[r²SCAN+rVV10] Nb2SiO7 in F222: cell volume V = 573.2 Å³, number of atoms in the cell = 40
[r²SCAN+rVV10] WRuCu2 in I4/mmm: cell volume V (Z = 2) = 104.4 Å³
[PBE] Ag3GdCl6 in R-3: cell volume V (hexagonal axes, Z = 3) = 1361 Å³
[PBEsol] MnCo3B2 in Fmm2: cell volume V (Z = 4) = 205.7 Å³
[PBE] NiIn2 in P-3m1: cell volume V (3 atoms) = 60.22 Å³, volume per atom = 20.07 Å³
[PBEsol] TaNbN in P31m: cell volume V = 118.4 Å³, number of formula units Z = 3, volume per atom = 13.15 Å³
[PBE+D3(BJ)] Bi2O2S in R-3m: cell volume V (hexagonal axes) = 290.8 Å³, number of formula units Z = 3
[r²SCAN+rVV10] VSnO4 in Pmc21: cell volume V = 141.3 Å³, number of atoms in the cell = 12
[GFN1-xTB (tight binding)] Ge3SnSiC3 in Cm: cell volume V (Z = 2) = 238.3 Å³, volume per atom = 14.89 Å³
[r²SCAN+U] CuZnNiO3 in P21/c: cell volume V = 242.2 Å³, number of atoms in the cell = 24, volume per atom = 10.09 Å³
[PBEsol] Mo3IrPt2 in P2/m: cell volume V (12 atoms) = 176.9 Å³, volume per atom = 14.74 Å³
[HSE06] Cd3SeC3 in P-6m2: cell volume V (7 atoms) = 116.2 Å³
[r2SCAN] Rb2AcYTeS3 in Pm: cell volume V = 262.6 Å³, number of atoms in the cell = 8
[r2SCAN] SrCa2BiN3 in Imm2: cell volume V = 595.6 Å³, number of atoms in the cell = 28
[SevenNet-l3i5+D3(BJ) (machine-learned potential)] wurtzite AlAs in P63mc: cell volume V = 91.06 Å³, number of formula units Z = 2, volume per atom = 22.76 Å³
[LDA] ordered In0.6Al0.2Ga0.2P in Cm: cell volume V (20 atoms) = 454.9 Å³, volume per atom = 22.75 Å³